With r2SCAN, we obtain for Li<sub>4</sub>PaSe<sub>4</sub> [C2/m, #12] a convex hull distance ΔE<sub>hull</sub> of 8 meV atom⁻¹, an atomization energy per atom of 4.04 eV per atom, a density of 4.11 g/cm3 and a formation energy with SOC of -1.507 eV per atom.

Calculations on RbLiTlCl<sub>3</sub> [P2<sub>1</sub>/m, #11] with r2SCAN+rVV10 yield a convex hull distance ΔE<sub>hull</sub> of 46 meV atom⁻¹, an atomization energy per atom of 3.29 eV per atom, a density of 3.58 g/cm3 and a formation energy with SOC of -1.802 eV per atom.

With r2SCAN, we obtain for delafossite CuInO<sub>2</sub> [R-3m, #166] a convex hull distance ΔE<sub>hull</sub> of 21 meV atom⁻¹, an atomization energy per atom of 4.32 eV per atom and a density of 6.39 g/cm3.

With r2SCAN, we obtain for Na<sub>2</sub>Sb<sub>2</sub>(C<sub>2</sub>O<sub>4</sub>)F<sub>6</sub> [C2/c, #15] a convex hull distance ΔE<sub>hull</sub> of 29 meV atom⁻¹, an atomization energy per atom of 4.55 eV per atom, a density of 3.68 g/cm3 and a formation energy with SOC of -2.095 eV per atom.

With r2SCAN, we obtain for PbFePtO<sub>6</sub> [P-3, #147] a convex hull distance ΔE<sub>hull</sub> of 51 meV atom⁻¹, an atomization energy per atom of 4.36 eV per atom, a density of 8.44 g/cm3 and a formation energy with SOC of -0.978 eV per atom.

With r2SCAN+U, we obtain for Ti2O3F [Pnnm] a convex hull distance ΔE<sub>hull</sub> of 22 meV atom⁻¹ and a density of 4.26 g/cm3. In the lab, Ti2O3F (rutile, P42/mnm) shows a density of 4.26 g/cm³ (X-ray density, X-ray cell).

With r2SCAN+rVV10, we obtain for InS [R-3m] a convex hull distance ΔE<sub>hull</sub> of 18 meV atom⁻¹, an atomization energy per atom of 3.55 eV per atom and a density of 4.61 g/cm3. In the lab, InS (Pnnm) shows a density of 5.18 g/cm³.

With r2SCAN+rVV10, we obtain for C<sub>7</sub>H<sub>11</sub>KO<sub>9</sub>S [P-1, #2] a convex hull distance ΔE<sub>hull</sub> of 108 meV atom⁻¹, an atomization energy per atom of 4.63 eV per atom and a density of 1.85 g/cm3.

With r2SCAN, we obtain for SrRhF5 [P21/c] a convex hull distance ΔE<sub>hull</sub> of 1 meV atom⁻¹, an atomization energy per atom of 4.53 eV per atom and a density of 5.01 g/cm3.

Calculations on BaAuF<sub>4</sub> [I4/mcm, #140] with r2SCAN yield a convex hull distance ΔE<sub>hull</sub> of 71 meV atom⁻¹, an atomization energy per atom of 4.11 eV per atom, a density of 6.27 g/cm3 and a formation energy with SOC of -2.611 eV per atom.

With r2SCAN, we obtain for K<sub>2</sub>W<sub>2</sub>O<sub>7</sub> [P2<sub>1</sub>/c, #14] a convex hull distance ΔE<sub>hull</sub> of 0.0 meV atom⁻¹, an atomization energy per atom of 5.81 eV per atom, a density of 5.78 g/cm3 and a formation energy with SOC of -2.385 eV per atom.

Calculations on RbLiErCl<sub>5</sub> [C2/c, #15] with r2SCAN+rVV10 (remark: 4f levels left out) yield a convex hull distance ΔE<sub>hull</sub> of 38 meV atom⁻¹ and a density of 3.16 g/cm3.

Calculations on LiTl<sub>3</sub>Br<sub>4</sub> [Pmn2<sub>1</sub>, #31] with r2SCAN+rVV10 yield a convex hull distance ΔE<sub>hull</sub> of 95 meV atom⁻¹, an atomization energy per atom of 2.88 eV per atom, a density of 5.51 g/cm3 and a formation energy with SOC of -0.994 eV per atom.

With r2SCAN, we obtain for Rb<sub>6</sub>PuO<sub>6</sub> [R-3, #148] a convex hull distance ΔE<sub>hull</sub> of 0.0 meV atom⁻¹, an atomization energy per atom of 3.81 eV per atom, a density of 5.06 g/cm3 and a formation energy with SOC of -1.936 eV per atom.

Calculations on Tb(HCO<sub>2</sub>)<sub>3</sub> [R3m, #160] with r2SCAN (remark: 4f levels left out) yield a convex hull distance ΔE<sub>hull</sub> of 128 meV atom⁻¹ and a density of 3.96 g/cm3.

With r2SCAN+rVV10, we obtain for Sr<sub>3</sub>BiI<sub>3</sub> [Pm-3m, #221] a convex hull distance ΔE<sub>hull</sub> of 0.0 meV atom⁻¹, an atomization energy per atom of 3.52 eV per atom, a density of 4.76 g/cm3 and a formation energy with SOC of -1.675 eV per atom.

With r2SCAN+rVV10, we obtain for Fr2Li3At5 [C2/m] a convex hull distance ΔE<sub>hull</sub> of 7 meV atom⁻¹, a density of 6.00 g/cm3 and a formation energy with SOC of -1.195 eV per atom.

Calculations on NaTl3Ce2Se6 [C2/m] with r2SCAN+rVV10 yield a convex hull distance ΔE<sub>hull</sub> of 6 meV atom⁻¹, an atomization energy per atom of 4.06 eV per atom, a density of 6.57 g/cm3 and a formation energy with SOC of -1.270 eV per atom.

Calculations on orthorhombic NH<sub>4</sub>BF<sub>4</sub> with r2SCAN+rVV10 yield a convex hull distance ΔE<sub>hull</sub> of 0.0 meV atom⁻¹, an atomization energy per atom of 4.31 eV per atom and a density of 2.06 g/cm3. In the lab, it shows a density of 1.871 g/cm³ (orthorhombic, 288 K).

Calculations on ZnGaON [Pmc21] with r2SCAN yield a convex hull distance ΔE<sub>hull</sub> of 42 meV atom⁻¹, an atomization energy per atom of 4.10 eV per atom and a density of 5.89 g/cm3.

Calculations on Cs<sub>8</sub>In<sub>2</sub>O<sub>7</sub> [P2<sub>1</sub>/c, #14] with r2SCAN+rVV10 yield a convex hull distance ΔE<sub>hull</sub> of 0.0 meV atom⁻¹, an atomization energy per atom of 3.39 eV per atom and a density of 5.34 g/cm3.

Calculations on Li<sub>2</sub>SrPbO<sub>4</sub> [I-42m, #121] with r2SCAN yield a convex hull distance ΔE<sub>hull</sub> of 27 meV atom⁻¹, an atomization energy per atom of 4.34 eV per atom, a density of 5.88 g/cm3 and a formation energy with SOC of -1.924 eV per atom.

Calculations on RbAgLaBr<sub>5</sub> [C2/c, #15] with r2SCAN+rVV10 yield a convex hull distance ΔE<sub>hull</sub> of 94 meV atom⁻¹, an atomization energy per atom of 3.64 eV per atom and a density of 4.16 g/cm3.

Calculations on C<sub>16</sub>H<sub>19</sub>NO<sub>2</sub>S [P-1, #2] with r2SCAN+rVV10 yield a convex hull distance ΔE<sub>hull</sub> of 153 meV atom⁻¹, an atomization energy per atom of 4.80 eV per atom and a density of 1.38 g/cm3.